compound; symmetry; case; theory; remark; result
Ga1 N2 Sc3; #194; -; r²SCAN, from the optical spectrum; -; plasma energy of the free electrons 4.01 eV
O16 Ru7 Ti1; #71; neutral V_Ti, at the Ti-rich extreme; DFT (r2SCAN); -; "unrelaxed formation energy 11.75 eV; change of net moment -0.4 μB"
Br4 Cl2 In1 Rb1 Sn1; #5; under biaxial strain of -0.8% in the (001) plane; PET-OMat-S (machine-learned potential); -; "energy relative to the unstrained cell 0.387 meV/atom; mean in-plane stress, positive in tension -0.202 GPa"
Ce1 Na2 S4 U1; #10; -; DFT (r2SCAN); -; "other spins edge below the valence band top 2.76 eV; other spins edge above the conduction band bottom 0.41 eV"
InHfSbO6; P-31c; at 300 K; DFT (r2SCAN); -; "cubic forces at classical thermal displacements percent of harmonic 14; four phonon percent of heat carrying phonons scattering 3; tunnelling percent of conductivity 4"
C14H16N8O4Pt; #2; -; r²SCAN+rVV10; -; "elastic constant (C44) 4.8 GPa; elastic constant (C55) 6.5 GPa; elastic constant (C66) 5.9 GPa; elastic constant (C14) 0.6 GPa; elastic constant (C15) 0.9 GPa; elastic constant (C16) 0.8 GPa"
Cu2 Pd2 Zn1; #139; -; hybrid DFT (HSE06); -; calculated band gap 0.00 eV
Ho1 In1 Mg1; #189; (10-10) surface, Mg termination above Ho1 In1 Mg1; DFT (r2SCAN); -; work function 3.48 eV
Co2 Fe3; #12; under biaxial strain of +2.4% in the (001) plane; DFT-PBEsol; -; lowest optical phonon at the zone centre (negative if imaginary) 147.1 cm⁻¹
HfTiCu; I4mm; -; DFT-PBEsol; -; "lowest optical phonon at the zone centre (negative if imaginary) 139.4 cm⁻¹; resistivity from phonons at 300 K (in the basal plane) 26.48 μΩ cm; resistivity from phonons at 300 K (along c) 35.01 μΩ cm; electron-phonon coupling constant λ 0.312; electrons' mean free path at 300 K 6.665 nm"
Fe2O(PO4); C2/c; -; r²SCAN+U; -; net magnetic moment 0.00 μB/atom
kesterite CuAgZnSnS4; -; -; PET-OMAD-S (machine-learned potential); -; lowest optical phonon at the zone centre (negative if imaginary) 54.18 cm⁻¹
Be1 Mg4 S4 Te1; #160; -; r²SCAN+D4; -; hole mass (harmonic mean over directions) 0.439 m_e
Be2C; Fm-3m; Ga on Be's site; r²SCAN with HSE06 band edges; -; "transition level above valence band (+1/0) 1.89 eV; transition level below conduction band (+1/0) 0.02 eV"
Nb1 Pt1 Rh2; #123; Ta_Nb, 1 out of 8; PET-OMAD-S (machine-learned potential); -; substitution energy -0.32 eV
Am1 K2 O12 Te3; #166; -; DFT (r2SCAN); -; formation energy -1.60 eV/atom
Er1 Ir1 Sn1; #189; -; DFT (r2SCAN); -; "wavelength (dip in reflectance) 630 nm; reflectance (dip in reflectance) 40 %"
PbLa2F8; C2/m; -; DFT (r2SCAN); -; "field gradient Vzz (Pb) 13.3 ×10²¹ V/m²; field gradient's asymmetry (Pb) 0.48; field gradient Vzz (La) 5.89 ×10²¹ V/m²; field gradient's asymmetry (La) 0.47; quadrupole coupling size (La) 29.4 MHz; highest NQR line (La) 6.14 MHz"
Mg2 Pd1; #140; -; SevenNet-l3i5 (machine-learned potential); -; lowest optical phonon at the zone centre (negative if imaginary) 76.11 cm⁻¹
Cs2MoBrCl5; I4mm; -; r²SCAN+U+rVV10; -; net magnetic moment 0.00 μB/atom
Na3TlFe2O6; C2/m; -; r²SCAN+U; -; "shear modulus 61 GPa; Young's modulus 155 GPa"
C49-TiSi2(010)/Si0.5Ge0.5(001) contact with Co replacing Ti at the interface; -; sheet concentration of 1.62×10¹⁴ atoms/cm²; DFT (r2SCAN); "another sort of site lies lower; an idealized interface; this method failed its lab check"; "electron barrier 0.36 eV; hole barrier 0.23 eV"
Ti5Si; R32; -; HISS; -; lowest optical phonon at the zone centre (negative if imaginary) 125.5 cm⁻¹
Ba12 Pd5 Pt1; #12; -; r²SCAN+rVV10; -; states at the Fermi level 0.45 per eV per atom